First-principles data

According to r2SCAN+rVV10 with HSE06 band edges, N incorporated on the O sublattice in SrSn2Cl6·5H2O (C2/c, #15) (Wyckoff site 8f, x = 0.18, y = 0.07, z = 0.32, chemical potentials fixed by the decomposition phases) has an E_form (EF at midgap) of 1.57 eV.